NaCaLaH6 (sodium calcium lanthanum hydride) in P-6, no. 174 by r2SCAN+rVV10 -> ρ_calc 3.08 g/cm3, ΔE vs. competing phases 11 meV per atom
Cs2ReCl6 (cesium rhenium chloride) in Fm-3m, no. 225, spins: c by r2SCAN with spin-orbit coupling -> r²SCAN bandgap Eg with SOC 1.82 eV
Cs3Rb4GdO5 (cesium rubidium gadolinium oxide) in P1, no. 1 by DFT (r2SCAN) -> ρ_calc 4.68 g/cm3, ΔE vs. competing phases 22 meV per atom, atomization energy per atom 3.40 eV per atom
zinc-blende BP in F-43m, no. 216, at 10 GPa by GW (G0W0@PBE) -> calculated band gap 1.83 eV [experiment: BP (zinc blende, F-43m) at ambient pressure: band gap = 2.0 eV]
Rh2CdGe (rhodium cadmium germanide) in I4/mmm, no. 139 by DFT (r2SCAN) -> ρ_calc 10.79 g/cm3, atomization energy per atom 4.22 eV per atom, electronic density of states at the Fermi level N(EF) 0.51 per eV per atom
ScGaN2 (scandium gallium nitride) in R3m, no. 160, with the lattice vectors of ScInN2 by DFT (PBE) -> calculated direct gap Eg,dir 1.522 eV
intermetallic YbPaOs2 in Fm-3m, no. 225 by DFT (r2SCAN) -> ρ_calc 16.70 g/cm3, atomization energy per atom 6.35 eV per atom, electronic density of states at the Fermi level N(EF) 0.79 per eV per atom
LiTaO2 (lithium tantalum oxide) in R3m, no. 160 by DFT (r2SCAN) -> volume 9.6 Å3/atom
TlPb2SbTe4 in Cmmm, no. 65 by r2SCAN+rVV10 -> magnetic moment per atom 0.00 Bohr magnetons per atom
HfZrSnSe6 (hafnium zirconium tin selenide), ultrathin sheet by DFT (PBEsol) -> length of lattice vector a 3.749 Å, b lattice parameter 19.65 Å, average distance from each atom to its closest neighbor 2.640 Å, distance between the outermost atomic planes 3.410 Å, average distance from Se to its 3 nearest neighbors 2.687 Å
InHfS2 (indium hafnium sulfide) in R-3m, no. 166, wavelength: 633, thickness: 10 by PBEsol, for the best-conducting or the mean polarisation -> lowest plasmon energy ħω_p (highest-conductivity or averaged polarization) 1.71 eV
Zr2CN in P4/mmm, no. 123, spin polarization neglected by DFT (r2SCAN) -> ρ_calc 6.89 g/cm3, atomization energy per atom 7.47 eV per atom, electronic density of states at the Fermi level N(EF) 0.24 per eV per atom
Y3Ni2Si3 (yttrium nickel silicide) in Cmcm, no. 63 by DFT (r2SCAN) -> ρ_calc 5.34 g/cm3, ΔE vs. competing phases 11 meV per atom, atomization energy per atom 5.31 eV per atom, electronic density of states at the Fermi level N(EF) 0.31 per eV per atom
CaHSeI in P3m1, no. 156 by r2SCAN+rVV10 -> ρ_calc 3.52 g/cm3, ΔE vs. competing phases 42 meV per atom, atomization energy per atom 3.42 eV per atom
TiTaAl2 in P4/mmm by LAK (remark: doubtful: it includes the strain energy of another functional's geometry) -> formation energy from the elements -0.37 eV per atom
GeSSe in P2/m by DFT (r2SCAN) (remark: doubtful: so small a gap may close between the k-points) -> calculated band gap 0.05 eV